Calculated properties

| Crystal | Space group | System | Theory | Result |
|---|---|---|---|---|
| Zr4Mn2In5 | P2/m | - | r2SCAN | bandwidth of spin-wave excitations 422 meV |
| PuO(OH) | P2_1/m | - | r2SCAN | calculated E_gap 0.8 eV |
| CaCoN | P4_2/mmc | - | r2SCAN | elastic tensor component C11 302 GPa; elastic tensor component C12 37.0 GPa; elastic tensor component C13 49.7 GPa; elastic tensor component C33 150 GPa; elastic tensor component C44 43.8 GPa; elastic tensor component C66 37.3 GPa |
| CoPtSbO6 | P4_2nm | - | r²SCAN+U | shear elastic modulus 102 GPa; elastic modulus 266 GPa; Poisson ratio 0.31; theoretical density 8.03 g/cm³; modulus of hydrostatic compression 227 GPa; universal elastic anisotropy (A_U) 2.1 |
| HgIn4P4S | R3m | S on P's site, site 3a at 0 0 0.05, in the growth that favours it most | r²SCAN+rVV10 with HSE06 band edges | ΔE_f(q = +1) with the Fermi energy at the VBM -0.67 eV; ΔE_f(q = 0) with the Fermi energy at the VBM 0.50 eV |
| (111)-oriented AcAgBi2 surface | P4/nmm | - | r²SCAN+rVV10 | work function Φ 3.8 eV |
| Ti6FeZn | I4/mmm | - | r2SCAN | d(log moment)/d(log volume) 6.06; modulus of hydrostatic compression 103 GPa |
| TaNb4Cu4Si4 | I4/m | - | r2SCAN | size of the Nb NMR quadrupolar coupling C_Q 32.4 MHz; max. NQR freq. (Nb) 5.36 MHz; principal component of the electric field gradient at the copper site -1.25 ×10²¹ V/m²; Cu quadrupolar asymmetry parameter η_Q 0.01; size of the Cu NMR quadrupolar coupling C_Q 6.66 MHz; max. NQR freq. (Cu) 3.33 MHz |